First-principles data

Compound  Symmetry  Theory  Remark  Magnetic moment per formula unit [μB]
triclinic Ba2IrBiO6  #2  HSEsol  doubtful; other calculations of this phase find no net moment  2.0
NiFe  R-3m  DFT (PBE)  -  3.25